TlLuS2 [R-3m] by r2SCAN+rVV10 => D_calc 7.49 g/cc, E_coh 4.96 eV/atom